Calculated properties

PdPt₃Cu₂ (P3̄m1) by r2SCAN → G 76.6 GPa, modulus of elasticity 206 GPa, Poisson ratio 0.34, density 16 g/cm^3, hydrostatic bulk modulus 220 GPa, universal anisotropy 0.97